With phonons at Γ and the response to a field (r2SCAN+rVV10), we obtain for Ca3AsN (Pnma) a static permittivity, as AMSET was given it of 24.0 and a polar phonon's effective energy of 37 meV.
Calculations on AuAsTe (C2/c) (temperature: 300, bands: hse06, carriers: holes, doping: 19) with phonons at Γ and the response to a field (r2SCAN+rVV10) yield a static permittivity, as AMSET was given it of 32.5 and a polar phonon's effective energy of 15 meV.
Calculations on cubic PtGeTe (P2_13, #198) (temperature: 300, bands: hse06, carriers: holes, doping: 19) with phonons at Γ and the response to a field (r2SCAN+rVV10) yield a static permittivity, as AMSET was given it of 32.0 and a polar phonon's effective energy of 24 meV.
With phonons at Γ and the response to a field (r2SCAN+rVV10), we obtain for rhombohedral CdAlSbTe (R3m, #160) (temperature: 600, bands: hse06, carriers: electrons, doping: 19) a static permittivity, as AMSET was given it of 11.2 and a polar phonon's effective energy of 23 meV.
Calculations on chalcopyrite CuBSe2 (temperature: 900, bands: hse06, carriers: electrons, doping: 19) with phonons at Γ and the response to a field (r2SCAN) yield a static permittivity, as AMSET was given it of 9.9 and a polar phonon's effective energy of 46 meV.
With phonons at Γ and the response to a field (r2SCAN+rVV10), we obtain for orthorhombic HgCd2Te3 (Cmc2_1, #36) a static permittivity, as AMSET was given it of 12.9 and a polar phonon's effective energy of 15 meV.
Calculations on orthorhombic Rb2MgTe2 (Ibam, #72) with phonons at Γ and the response to a field (r2SCAN+rVV10) yield a static permittivity, as AMSET was given it of 7.0 and a polar phonon's effective energy of 16 meV.